Simulation summary

At the DFT (r2SCAN) level, the 193Ir Mössbauer spectrum of B₂GaIr₅Mg₂ (P4/mbm) shows a mean isomer shift δ with respect to metallic iridium of -0.51 mm/s.
According to DFT (r2SCAN), the 193Ir Mössbauer spectrum of Ir₃NiSi₄Zr₂ (P-4m2) has a mean isomer shift δ with respect to metallic iridium of 0.96 mm/s.
At the DFT (r2SCAN) level, the 193Ir Mössbauer spectrum of W4FeIr5 (P4/mmm) shows a mean isomer shift δ with respect to metallic iridium of 0.71 mm/s.